Crystal; Symmetry; Theory; Result
BAl6Sb3As4; C2/m; DFT-PBEsol; "unit cell volume 538.7 Å³; number of formula units Z 2"
TiBe₂Si₂; #164; DFT (r2SCAN); volume of the conventional unit cell (Z = 1) 67.00 Å³
Ag₂CoAl; #225; EAM (force field); "volume of the unit cell 252.6 Å³; number of atoms in the cell 16; volume per atom 15.79 Å³"
SnPS₃; #12; optB88-vdW; "volume of the unit cell 517.6 Å³; number of atoms in the cell 20; volume per atom 25.88 Å³"